| compound | symmetry | functional | result |
|---|---|---|---|
| MnSnNi10 | C2/m | SOGGA | unit-cell volume 266.9 Å³; number of atoms in the cell 24 |
| cubic MoMn2Ga | Fm-3m, #225 | AM05 | unit-cell volume 196.4 Å³; number of atoms in the cell 16; volume per atom 12.27 Å³ |
| orthorhombic Sc2Zn3Ga3 | Pmmm, #47 | r2SCAN meta-GGA | unit cell volume (Z = 1) 131.7 Å³ |
| cubic BaCdFeH6 | F-43m, #216 | optB88-vdW | unit cell volume (Z = 4) 396.9 Å³ |
| Nb3MoMnBeSi2 | C2/m | r2SCAN meta-GGA | unit cell volume 460.5 Å³; number of atoms in the cell 32; volume per atom 14.39 Å³ |
| cubic Hg2Fe2OF6 | Fd-3m, #227 | PBE+U | conventional cell volume 1233 Å³; number of atoms in the cell 88; volume per atom 14.01 Å³ |
| Li4Si2PN3 | Amm2 | DFT (PBEsol) | volume of the unit cell (Z = 2) 324.0 Å³; volume per atom 16.20 Å³ |
| CsCl-type CaHg | Pm-3m, #221 | revPBE | unit cell volume (Z = 1) 51.84 Å³ |
| tetragonal TiRu2Ni | P4/mmm, #123 | DFT (PBEsol) | unit-cell volume 51.71 Å³; number of formula units Z 1 |
| orthorhombic VMoGe4 | Cmmm, #65 | SevenNet-0 (machine-learned potential) | cell volume V 182.6 Å³; number of atoms in the cell 12 |
| rhombohedral HfS2 | R-3m, #166 | rVV10 | unit cell volume (hexagonal axes, Z = 3) 208.3 Å³ |
| trigonal Nd2O3 | P-3m1, #164 | r²SCAN0 | unit cell volume (Z = 1) 76.55 Å³ |
| cubic TiRu2Ge | Fm-3m, #225 | OFR2 | unit cell volume 218.6 Å³; number of atoms in the cell 16 |
| cubic Cr7Ge | Pm-3, #200 | r2SCAN meta-GGA | unit-cell volume (8 atoms) 92.54 Å³ |
| tetragonal TaV7W2Cr2 | I4mm, #107 | SevenNet-0 (machine-learned potential) | conventional cell volume (Z = 2) 332.3 Å³ |
| orthorhombic Ba2MgAsP | Cmc2_1, #36 | r2SCAN meta-GGA | volume of the unit cell (20 atoms) 634.6 Å³ |
| cubic DyAl | Pm-3m, #221 | DFT (PBEsol) | volume of the unit cell 45.02 Å³; number of atoms in the cell 2 |
| hexagonal MgCeCu2 | P6_3/mmc, #194 | DFT (PBEsol) | volume of the conventional unit cell 149.0 Å³; number of atoms in the cell 8 |
| tetragonal KLaTi2O6 | I-42m, #121 | r2SCAN meta-GGA | conventional cell volume (20 atoms) 237.4 Å³ |
| orthorhombic TaNi2B4 | Immm, #71 | r2SCAN meta-GGA | volume of the unit cell (14 atoms) 120.0 Å³ |
| orthorhombic HfTi2SiO8 | Pmmm, #47 | SevenNet-l3i5 (machine-learned potential) | unit cell volume 128.1 Å³; number of formula units Z 1 |
| fcc La | Fm-3m | DFT (PBE) | cell volume (4 atoms) 146.3 Å³ |
| rhombohedral Ga(NH3)H3 | R3m, #160 | HSE06+D3 | unit cell volume (hexagonal axes) 230.6 Å³; number of formula units Z 3; volume per atom 9.610 Å³ |
| monoclinic Cu5Te6 | C2/m, #12 | r2SCAN meta-GGA | unit-cell volume (Z = 2) 490.2 Å³ |